First-principles data

Compound & Space group & Functional & Remark & Result \\
\hline
ordered Na$_{0.5}$Li$_{0.5}$NbO$_{3}$ & R3, rhombohedral & LDA & - & volume of the unit cell (hexagonal axes) 328.7 Å³; number of atoms in the cell 30; volume per atom 10.96 Å³ \\
strontium digallide & P6/mmm, hexagonal & PBEsol & - & unit cell volume (3 atoms) 75.01 Å³ \\
SiGe & R3m & SevenNet-0 (machine-learned potential) & - & cell volume V (hexagonal axes) 659.4 Å³; number of atoms in the cell 30; volume per atom 21.98 Å³ \\
Y$_{3}$Co$_{2}$Ni & P4/mmm, tetragonal & HSE06 & - & unit cell volume (Z = 1) 122.4 Å³ \\
disodium peroxide & P4$_{2}$/mmc, tetragonal & PBEsol & - & cell volume (4 atoms) 64.07 Å³ \\
lanthanum monoxide & Fddd, orthorhombic & optPBE-vdW & - & cell volume V 810.0 Å³; number of atoms in the cell 32 \\
Cs$_{6}$V$_{3}$Br$_{14}$ & P3, trigonal & r2SCAN+U+rVV10 & - & volume of the unit cell 905.5 Å³; number of atoms in the cell 23 \\
AgCo4Ni3 & P3m1 & BEEF-vdW & - & unit-cell volume 95.88 Å³; number of atoms in the cell 8; volume per atom 11.99 Å³ \\
MgZrPdGa & F-43m & PET-OMat-S (machine-learned potential) & - & volume of the unit cell (Z = 4) 287.1 Å³; volume per atom 17.94 Å³ \\
SmPdSb$_{2}$ & P4/nmm, tetragonal & r2SCAN & - & volume of the conventional unit cell 193.9 Å³; number of formula units Z 2 \\
cubic antiperovskite Sr$_{3}$NAs & - & PET-MAD-S 1.6 (machine-learned potential) & - & conventional cell volume 131.2 Å³; number of formula units Z 1 \\
simple cubic elemental phosphorus & - & HSE06+D3(BJ) & - & unit cell volume (1 atom) 13.35 Å³ \\
manganous oxide & P4$_{2}$/mmc, tetragonal & r2SCAN & not the ground state & unit-cell volume (4 atoms) 47.25 Å³ \\
NaRhSi & P4/nmm, tetragonal & r2SCAN+rVV10 & - & unit cell volume 111.5 Å³; number of formula units Z 2; volume per atom 18.59 Å³ \\
yttrium orthotantalate & P$\bar{4}$m2, tetragonal & SevenNet-l3i5 (machine-learned potential) & - & volume of the unit cell (6 atoms) 69.70 Å³ \\
Mo3Ir2NiSi3 & P3m1 & PBEsol & - & volume of the unit cell 141.4 Å³; number of formula units Z 1; volume per atom 15.71 Å³ \\
KInO$_{2}$ & Pna2$_{1}$, orthorhombic & LDA & - & cell volume (16 atoms) 258.5 Å³; volume per atom 16.16 Å³ \\
Hf$_{2}$InTe$_{4}$ & P2/m, monoclinic & MACE-MPA-0 (machine-learned potential) & - & cell volume 238.0 Å³; number of formula units Z 1 \\
Rh4Zn3As & I4/mmm & r2SCAN+SOC & - & cell volume V (16 atoms) 214.9 Å³ \\
Ni$_{4}$CuAgIn$_{6}$ & P2/m, monoclinic & PET-OMat-S (machine-learned potential) & - & conventional cell volume (12 atoms) 224.2 Å³ \\
SrMg15Se8S8 & Fmm2 & r2SCANh & - & conventional cell volume 3213 Å³; number of atoms in the cell 128 \\
C$_{5}$H$_{4}$N$_{2}$Se$_{2}$ & P2$_{1}$/m, monoclinic & r2SCAN+D3(BJ) & - & unit cell volume 306.5 Å³; number of atoms in the cell 26 \\
Ra$_{2}$Nb$_{2}$O$_{7}$ & Cmcm, orthorhombic & HSE06 & - & unit cell volume (44 atoms) 663.5 Å³; volume per atom 15.08 Å³ \\
FePtNi$_{2}$ & R$\bar{3}$m, rhombohedral & EAM (force field) & - & conventional cell volume (hexagonal axes) 143.4 Å³; number of atoms in the cell 12; volume per atom 11.95 Å³ \\
Hf2ZrTe4SSe & Cm & HSE06+D3(BJ) & - & unit cell volume 475.0 Å³; number of formula units Z 2 \\
La$_{4}$COBr$_{2}$ & P$\bar{3}$m1, trigonal & r2SCAN & - & unit cell volume (Z = 1) 191.8 Å³ \\
Li$_{2}$Cr$_{3}$SeO$_{8}$ & R$\bar{3}$m, rhombohedral & PET-OMat-S (machine-learned potential) & - & unit-cell volume (hexagonal axes, 42 atoms) 454.5 Å³ \\
LiCuAl & P6$_{3}$/mmc, hexagonal & PBEsol & - & unit cell volume (6 atoms) 80.82 Å³ \\
Ag3Mn(IO3)6 & P-1 & r2SCAN & - & volume of the conventional unit cell (Z = 1) 416.1 Å³ \\
Zr2Hf2C3N & R-3m & PBEsol & - & unit cell volume (hexagonal axes) 295.3 Å³; number of atoms in the cell 24; volume per atom 12.30 Å³ \\
rhodium ditelluride & C2/m, monoclinic & r2SCAN & - & volume of the conventional unit cell 434.0 Å³; number of formula units Z 6 \\
polonium(IV) oxide & Fm$\bar{3}$m, cubic & r2SCAN & - & unit cell volume 162.1 Å³; number of atoms in the cell 12 \\